First-principles data

Q: What does PBEsol give for the (010) surface of Nb2WTiO8 [Cmmm] (10.3 Å film)?
A: The work function Φ is 4.14 eV.

Q: What does r2SCAN give for the (001) surface of InSn [Pmmn] (20.1 Å film) (remark: doubtful)?
A: The work function Φ is 4.17 eV.

Task: estimate the r2SCAN result for the (101) surface of CoPdP [P4/nmm] (no spin).
Answer: work function Φ 4.70 eV

Task: estimate the r2SCAN result for the (111) surface of Fe2AlO4 spinel [Fd-3m] (ending in half a plane of Fe over Al).
Answer: work function Φ 3.56 eV

Q: What does r2SCAN give for the (0001) surface of Zr2Fe3Ge [P63/mmc] (ending in Ge over Zr)?
A: The work function Φ is 4.36 eV.

Q: What does r2SCAN give for the (310) surface of Nb3Al2 [P4/mbm]?
A: The work function Φ is 4.17 eV.

Task: estimate the r2SCAN result for the (10-10) surface of CaIrO3 [P6322] (terminated by Ca over 2 O).
Answer: work function Φ 3.34 eV

Task: estimate the r2SCAN result for the (100) surface of BaPd2Ga [Pmmn] (8.7 Å film).
Answer: work function Φ 3.04 eV

Task: estimate the r2SCAN result for the (101) surface of Ti3Mo2Zn [P4/mmm] (6.0 Å film).
Answer: work function Φ 3.43 eV

Task: estimate the r2SCAN result for the (11-20) surface of LaPd5 [P6/mmm].
Answer: work function Φ 4.24 eV

Task: estimate the r2SCAN result for the (10-1) surface of eta2-CuAl [C2/m].
Answer: work function Φ 4.41 eV

Q: What does r2SCAN give for the (101) surface of LaCu2Ge2 [I4/mmm] (terminated by La over Cu)?
A: The work function Φ is 1.89 eV.

Q: What does r2SCAN give for the (001) surface of tetragonal Mo2B (terminated by half a layer of B over 2 Mo)?
A: The work function Φ is 4.97 eV.

Q: What does r2SCAN give for the (100) surface of Cd2GeAs4 [Pnma] (ending in As over Cd2As)?
A: The work function Φ is 4.96 eV.

Q: What does LDA give for the (100) surface of MgZrSn [P4/nmm] (10.2 Å film)?
A: The work function Φ is 4.12 eV.

Q: What does BEEF-vdW give for a thin film exposing the (110) face of Ta5Mo4Co (about 9 Å thick, with Pt for the outermost Co)?
A: The work function Φ is 4.87 eV.